Calculated properties

With PET-OMAD-S (machine-learned potential), we obtain for SiC3 (P-4m2) a volume of the conventional unit cell (4 atoms) of 31.69 Å³.
With r²SCAN, we obtain for RuFeTi6 (I4/mmm, tetragonal) a volume of the conventional unit cell (16 atoms) of 247.0 Å³.